First-principles data

With DFT-r2SCAN, we obtain for Sn3GaBa2 in Cm a bulk modulus of 38 GPa. With DFT-r2SCAN, we obtain for Lu2Ba3O6 in I4/mmm a bulk modulus of 97 GPa. Calculations on Ni2CaSi in P63/mmc with DFT-r2SCAN yield a bulk modulus of 89 GPa. Calculations on GaCoNb4 in Pm with DFT-r2SCAN yield a bulk modulus of 178 GPa.